First-principles data

Tl3CdFe2F9 (thallium cadmium iron fluoride) [C2] by r2SCAN+U => maximum local spin magnetic moment μ_spin within a sphere 3.45 μB, average spin splitting in the highest 1 eV of occupied states 0.006 eV, average spin splitting in the lowest 1 eV of unoccupied states 0.064 eV, energy of the lowest competing magnetic order relative to the lowest altermagnetic order 1.1 meV per magnetic atom
Sc-Co-Pt compound Sc4Co3Pt [R-3m] by r²SCAN => density of states at the Fermi energy including spin-orbit interaction 0.34 per eV per atom, cohesive energy with SOC 4.97 eV atom⁻¹
FeNi2PtN [P4/mmm] by r²SCAN => average Bader volume of Fe 9.0 Å^3, average Bader volume of Ni 9.5 Å^3, average Bader volume of Pt 19.2 Å^3, average Bader volume of N 8.0 Å^3
inverse perovskite Sc3InN, dilute O_{N} by r²SCAN => ΔH_sol at saturation 0.00 eV, volume change ΔV -1.1 Å³ per solute atom
Ni-Ag-Au compound NiAg6Au17 [P-62m] by r²SCAN (remark: the magnetic order is undecided) => highest magnetic moment on any atom 0.26 μB, Js 0.01 T, magnitude of the spin polarisation of the Fermi-level density of states 4 %, energy of the lowest non-ferromagnetic order relative to the ferromagnetic state 0.0 meV per magnetic atom
CaMnAs2 (calcium manganese arsenide) [Fmm2] by HSE => calculated band gap Eg 0.00 eV
CaLaBiZrO6 [R3] by GGA-PBEsol => direction-averaged hole mass mh (harmonic mean) 2.418 m_e, median energy of optical excitations 6.845 eV
In0.875Al0.125As–AlAs0.1875Sb0.8125 heterointerface (substrate: GaSb(001)) by HSE06 + spin-orbit coupling => band offset CBM(AlAs0.1875Sb0.8125) − CBM(In0.875Al0.125As) 1.128 eV, band offset VBM(In0.875Al0.125As) − VBM(AlAs0.1875Sb0.8125) -0.136 eV, calculated bandgap of In0.875Al0.125As 0.448 eV, calculated bandgap of AlAs0.1875Sb0.8125 1.441 eV
GeSiSe3 [C2/m] by r2SCAN + spin-orbit coupling (remark: The undoped crystal's own electrons and holes change the coefficient by 10 μV/K or more up to 10¹⁸ per cm³ at 900 K, and the second set's often at heavier doping and lower temperature too. Those values hang on the gap, and on giving electrons and holes the same relaxation time. r2SCAN usually makes a gap too narrow. HSE06 gives these bands a gap of 1.55 eV) => electrical conductivity per relaxation time σ/τ of the undoped material in its most conductive direction at 600 K 0.00052 ×10¹⁸ per Ω m s, electrical conductivity per relaxation time σ/τ of the undoped material in its most conductive direction at 900 K 0.029 ×10¹⁸ per Ω m s, intrinsic conductivity per relaxation time σ/τ at 600 K along the second most conductive axis 0.00012 ×10¹⁸ per Ω m s, intrinsic conductivity per relaxation time σ/τ at 900 K along the second most conductive axis 0.0061 ×10¹⁸ per Ω m s, lowest principal conductivity over scattering time at 600 K without doping 1.9e-05 ×10¹⁸ per Ω m s, lowest principal conductivity over scattering time at 900 K without doping 0.0011 ×10¹⁸ per Ω m s
Co-Pd-Pt compound CoPd2Pt5 [I4/mmm] by r²SCAN => normalized volume derivative of the magnetic moment, (V/M)(dM/dV) 0.34, modulus of hydrostatic compression 232 GPa
BaY2ZnO5 (barium yttrium zinc oxide) [Pnma], holes by r2SCAN + spin-orbit coupling => max. power factor/τ (T = 300 K) 12 ×10¹⁰ W/(m K² s), max. power factor/τ (T = 600 K) 24 ×10¹⁰ W/(m K² s), max. power factor/τ (T = 900 K) 31 ×10¹⁰ W/(m K² s)
HfZr2TiPt4 [Cm] by r²SCAN => K0 181 GPa
CuNi3O4 (copper nickel oxide) [Cmmm], for T = 300 K by r2SCAN+U => intragranular κ_lat along the a axis (grain size 100 nm) 10 W/(m K), intragranular κ_lat along the b axis (grain size 100 nm) 5.7 W/(m K), κL along c in a single 100 nm grain 12 W/(m K)
Im-3m Mo(110) on P42/m La2Pd2O5(100) by r2SCAN+rVV10 => shortest distance across the interface 1.91 Å, interface dipole potential 0.75 eV
Y-Pt-Cu-Al compound YPtCuAl2 [I4mm] by r²SCAN => C_abs/V of a small sphere in water (400–700 nm) 26 μm²/μm³, C_abs/V of a small sphere in water (700–1350 nm) 3.6 μm²/μm³
CeRh2Si [Cmcm] by r²SCAN => G 50.3 GPa, elastic modulus (E) 134 GPa, Poisson's ratio 0.33, theoretical density 8.51 g/cm^3, modulus of hydrostatic compression 135 GPa, universal anisotropy factor AU 0.44
YGe2 [P6/mmm] by PET-OMAD-S (machine-learned potential) => ΔEf -0.59 eV atom⁻¹
C7H7CoNO6 [C2/c] by r2SCAN+rVV10 => H–O nearest-neighbor distance 0.98 Å, H–C nearest-neighbor distance 1.08 Å, C–O nearest-neighbor distance 1.26 Å, N–C nearest-neighbor distance 1.34 Å, nearest-neighbour C–C distance 1.39 Å, Co–O nearest-neighbor distance 2.07 Å
VMoSSe3 [P3m1], in the unit cell of TaMoSSe3 by HSE06+D3(BJ) => net spin moment 0.17 μB per atom
Nb3CuAl3Si2 (niobium copper aluminum silicide) [P-62m] by r²SCAN => unscreened plasma energy of the conduction electrons 3.13 eV, unscreened plasma energy (minimum over polarisation directions) 2.81 eV, energy of the lowest plasmon mode 19.13 eV, absorptance averaged over the solar spectrum in the opaque limit 46 %, visible light transmission (VLT) through a 10 nm film 28 %, width of the photon-energy range with hyperbolic dispersion 0.00 eV
SrAg4Si2 (strontium silver silicide) [Cmmm] by r²SCAN => K0 82 GPa
AgBiSCl2 [Cmcm], Ni_{Bi}, at the defect's most favorable μ limit by r2SCAN with HSE06 band edges => defect formation energy with EF halfway between the VBM and CBM 1.13 eV
Nb4MoS8 (niobium molybdenum sulfide) [P63/mmc] by r²SCAN (remark: metallic, and in good metals electrons carry most of the heat) => Pugh ratio (K/G) 1.39, longitudinal wave velocity 6.06 km s⁻¹, transverse sound velocity 3.67 km s⁻¹, mean acoustic wave velocity 4.06 km s⁻¹, Debye temperature 458 K, lower limit of lattice thermal conductivity 1.1 W/(m K)
Zr-Ga compound ZrGa2 [P6/mmm], sheared by +1.5% between the [0001] and [11-20] axes by HSE => min. optical phonon freq. at Γ (imag. as negative) 13.03 cm^-1
Ba2Ir2Si2B [C2/m] by r²SCAN (remark: metallic, and in good metals electrons carry most of the heat) => Pugh ratio (K/G) 1.86, longitudinal wave velocity 3.89 km s⁻¹, transverse sound velocity 2.18 km s⁻¹, mean acoustic wave velocity 2.42 km s⁻¹, Debye temperature 254 K, lower limit of lattice thermal conductivity 0.57 W/(m K)
PbNb2O6 [Pmma] by HSE06+BSE => binding energy of the lowest zero-momentum exciton 0.394 eV, reflectance at 589 nm 19.75 %, refractive index at a wavelength of 589 nm 2.600 [measured: PbNb2O6 (phase not stated): refractive index = 2.4 (at 671 nm, least principal value)]
NdPdAs (neodymium palladium arsenide) [P63/mmc], conduction electrons by HSE => max. power factor/τ (T = 300 K) 4.9 ×10¹⁰ W/(m K² s), max. power factor/τ (T = 600 K) 15 ×10¹⁰ W/(m K² s), max. power factor/τ (T = 900 K) 21 ×10¹⁰ W/(m K² s)
TiNb11 [Cmmm] by r²SCAN => K0 168 GPa
PdCoO2 on InP(001) by r²SCAN => interfacial energy -1.77 J/m^2
Ta2IrB2 (tantalum iridium boride) [Immm] by r²SCAN => plasma frequency 4.51 eV, rms electron group velocity at EF 4.65 ×10⁵ m/s, ρλ 12.3 ×10⁻¹⁶ Ω m², smallest principal plasma frequency 3.81 eV, highest plasma frequency ωp in any direction 5.64 eV, electrical resistivity times electron mean free path (ρ·λ) for transport along the best axis 7.85 ×10⁻¹⁶ Ω m²
2H-WSe2 [P63/mmc], interstitial Al by HSE (remark: further charges may be stable) => (3+/2+) charge transition level above the VBM 0.04 eV, (3+/2+) charge transition level below the CBM 1.48 eV, (2+/1+) charge transition level above the VBM 0.35 eV, (2+/1+) charge transition level below the CBM 1.17 eV, (1+/0) charge transition level above the VBM 1.46 eV, (1+/0) charge transition level below the CBM 0.06 eV
Ti-W compound TiW2 [Fmmm], (010)-oriented surface by r²SCAN => work function 4.70 eV